r2SCAN+rVV10 predicts that Ba2YScTe5 (space group Cmc21, #36) has a stiffness matrix element C44 of 19.2 GPa, a stiffness matrix element C55 of 19.4 GPa and a stiffness matrix element C66 of 19.9 GPa.

DFT-r2SCAN gives Ca2MgRh4As3 (space group P-4m2, #115) an average Bader charge of Ca of 1.42 e, an average Bader charge of Mg of 1.56 e, an average Bader charge of Rh of -0.76 e and an average Bader charge of As of -0.45 e.

DFT-r2SCAN predicts that PdAuAl4 (space group P4/mmm) has an electronic density of states near the Fermi level (within about 0.2 eV) of 0.333 states/eV per atom.

DFT-HSE06 predicts that Bi12NiO20 (space group C2, #5) has a calculated Eg^dir of 0.57 eV.